Compound; Symmetry; System; Functional; Seebeck coefficient with 10²¹ electrons per cm³ at 600 K from the bands alone [μV/K]; Seebeck coefficient with 10²¹ holes per cm³ at 600 K from the bands alone [μV/K]
Sc3C2Cl; P-3m1; temperature: 600, doping: 21; a constant relaxation time in r²SCAN with spin-orbit coupling; -85; 202